DFT results

When LuTiTaO6 (space group P21/c) (temperature: 300) is calculated with Boltzmann equation in the hybrid HSE06, the average lattice thermal conductivity at 300 K from the Boltzmann transport equation (HSE06) is 3.02 W/m-K, the smallest eigenvalue of κ_lat (HSE06, phonon BTE, T = 300 K) is 2.38 W/m-K, the HSE06 Boltzmann-transport lattice thermal conductivity anisotropy (highest/lowest direction) at 300 K is 1.69, the mode-averaged relative phonon linewidth ⟨Γ/ω⟩ (HSE06 + BTE, 300 K) is 2.12 % and the off-diagonal fraction κ_OD/κ_L at 300 K from phonon Boltzmann transport at the HSE06 level is 17.22 %.
We ran r2SCAN+rVV10 on Co2AlRh3S8 (space group R-3m) and found that its mass density is 4.99 g/cm³, its E_compound − E_competing phases is -11 meV per atom and its cohesive energy of the solid is 4.72 eV atom⁻¹.
We ran r²SCAN on Ni2Pd3Cu3 (space group Immm) and found that its magnetization M is 0.24 μB/atom.
We ran r²SCAN on MgRhZn2 (space group P4/mmm) and found that its interband ε_2 at 3 eV is 11 and its interband ε_2 at 5 eV is 6.6.
We ran MACE-MPA-0 (machine-learned potential) on Al3BN2P2 (space group P-4m2) and found that its lowest optical phonon frequency at Γ (imaginary shown as negative) is 156.6 cm⁻¹.
When Mg5CdS6 (space group C2/m) is calculated with r²SCAN, the maximum phonon frequency is 391 cm⁻¹, the highest LO phonon frequency at Γ is 391 cm⁻¹, the DOS-weighted average phonon frequency ω_av is 211 cm⁻¹, the Debye temp. (from avg. phonon frequency) is 404 K, the widest phononic band gap is 0 cm⁻¹ and the E_ZPE is 39.2 meV per atom.
We ran r2SCAN+rVV10 on NH4(HF)7F (space group P21/c) and found that its energy above the convex hull is 1 meV per atom, its cohesive energy of the solid is 3.37 eV atom⁻¹ and its mass density is 1.76 g/cm³.
When Ca3Pt4Ga2 (space group C2/m) is calculated with r²SCAN, the computed fundamental gap including spin–orbit effects is 0.00 eV.